{"formula": "I4 Mg1 Na1 Tl1", "sg": "P21/m, #11", "xc": "r²SCAN+rVV10", "hull distance [meV/atom]": 60, "cohesive energy of the solid [eV atom⁻¹]": 2.68, "mass density [g cm⁻³]": 4.69, "formation enthalpy with spin-orbit coupling [eV atom⁻¹]": -1.057}
{"formula": "Co2Ni3Ir", "sg": "Cmmm", "xc": "r2SCAN meta-GGA", "mean atoms-in-molecules (AIM) charge on Co [e]": 0.28, "mean atoms-in-molecules (AIM) charge on Ni [e]": 0.02, "mean atoms-in-molecules (AIM) charge on Ir [e]": -0.64}
{"formula": "S2 Se1", "sg": "P1, #1", "xc": "r²SCAN+rVV10", "hole mass 13° off the c-axis [m0]": 0.94, "mh* (14° from a*) [m0]": 1.6, "hole effective mass at 20° from the normal to the ac plane [m0]": 4.9}
{"formula": "CdSe0.75S0.25/Cd0.6875Hg0.3125Se heterojunction grown on ZnTe(001)", "xc": "HSE06+SOC", "conduction-band edge of Cd0.6875Hg0.3125Se above that of CdSe0.75S0.25 [eV]": -0.423, "valence-band edge of CdSe0.75S0.25 above that of Cd0.6875Hg0.3125Se [eV]": -0.277, "theoretical band gap Eg of CdSe0.75S0.25 [eV]": 1.497, "theoretical band gap Eg of Cd0.6875Hg0.3125Se [eV]": 0.797}
{"formula": "La3 N4 Ta1", "sg": "Pmn21, #31", "xc": "r2SCAN meta-GGA", "cohesive energy of the solid [eV atom⁻¹]": 6.33, "mass density [g cm⁻³]": 7.00, "formation enthalpy with spin-orbit coupling [eV atom⁻¹]": -1.467}
{"formula": "Al1 Au1 Cu2 S4", "sg": "I-42m, #121", "xc": "r2SCAN meta-GGA", "unscreened intraband plasma energy [eV]": 2.83, "minimum Drude plasma frequency over polarization directions [eV]": 2.74, "energy of the lowest-lying plasmon [eV]": 1.96, "width of the transparent region above the plasmon frequency [eV]": 1.65, "solar absorptance of an opaque sample [%]": 55, "visible transmittance T_vis at a film thickness of 10 nm [%]": 92}
{"formula": "double perovskite Ba2MgWO6", "case": "Al at the Mg position", "xc": "r²SCAN with HSE06 band edges", "remark": "further charges may be stable", "ZPL energy for hole capture by the 0 charge state [eV]": 3.78, "reorganization energy for hole capture by the q = 0 defect [eV]": 0.88, "mean phonon energy of the q → q + 1 hole-capture transition with q = 0 [meV]": 78, "lower bound on the HR factor for hole capture at charge 0": 11.3, "classical hole capture barrier from the configuration coordinate diagram (initial charge 0) [eV]": 2.40, "Eem (radiative h⁺ capture, initial charge 0) [eV]": 2.91}
{"formula": "Mn1 Rh1 Si1", "sg": "Pnma, #62", "xc": "r2SCAN meta-GGA", "average energy of a set of vacancies [eV]": 1.91}
{"formula": "amorphous Fe74Sn26", "xc": "r2SCAN meta-GGA", "remark": "a learned potential made the glass; some cells are partly ordered", "harmonic specific heat at 500 K [kJ/(kg K)]": 0.337, "harmonic specific heat at 600 K [kJ/(kg K)]": 0.339}
{"formula": "TiAl3-type TaNi3", "xc": "r2SCAN meta-GGA", "enthalpy of formation [eV atom⁻¹]": -0.34}
{"formula": "Ag(001) bonded to Ca-terminated CaTiO3(010)", "xc": "r²SCAN+rVV10", "remark": "this method failed a lab check: a work of adhesion's change between two substrates", "work of interfacial separation per unit area [J/m²]": 0.76, "work of adhesion Wad (at most 2γ_metal) [J/m²]": 0.76, "equilibrium wetting angle θeq [°]": 114}
{"formula": "C1 Co1 Lu1", "sg": "P42/mmc, #131", "case": "(001)-oriented surface, a half layer of Lu termination above CoC", "xc": "r2SCAN meta-GGA", "work function [eV]": 3.21}
{"formula": "Ge1 Zr2", "case": "(101) slab, ca. 10 Å thick, outermost germanium exchanged for aluminum", "xc": "HSE06 hybrid DFT", "theoretical bandgap [eV]": 0.00}
{"formula": "Al3 Ir1 Pd2 Y3", "sg": "P-62m, #189", "xc": "r2SCAN meta-GGA", "real part of the dielectric function at 633 nm": -1.2, "imaginary part of the dielectric function at 633 nm": 14}
{"formula": "Mg2CdO3", "sg": "P-6m2", "xc": "M11", "theoretical bandgap [eV]": 8.18}
{"formula": "NiTeF2", "sg": "R-3m", "xc": "HSE06 hybrid DFT", "highest Ni on-site moment magnitude within atom-centered spheres [μB]": 1.76}